Computed values

## ScAu2Ga (P63/mmc)
r2SCAN results
shear modulus of elasticity: 45.8 GPa
Young's modulus of elasticity: 122 GPa
Poisson's ratio (μ): 0.34
crystal density: 11.5 g cm⁻³
bulk modulus −V(∂P/∂V): 124 GPa
elastic anisotropy (universal index): 0.21

## NiHf (P31m)
r2SCAN results
volume: 16 A^3/atom

## SrScPO (Pmc2$_1$, orthorhombic), sulfur dopant on an oxygen site (SO), sublattice concentration 1/8
GAM results
remark: doubtful: it includes the strain energy of another functional's geometry
substitution energy E$_{sub}$: 2.9 eV

## Cr2As (P4/nmm), (100) surface, ending in Cr2As over Cr2As
r2SCAN results
local moment on the chromium atoms nearest the surface: 3.48 μ_B